DFT results

crystal  symmetry  theory  refractive index at long wavelengths  electronic permittivity  refractive index at 589 nm  birefringence at long wavelengths  birefringence at 589 nm  Abbe number
tetragonal NaBiMoO₄(SO₄)  #82  r2SCAN shifted to the HSE06 gap  2.05  4.18  2.10  0.010  0.010  26
K2BeSnS4  I-4  r2SCAN+rVV10 shifted to the HSE06 gap  2.16  4.67  2.27  0.127  0.137  14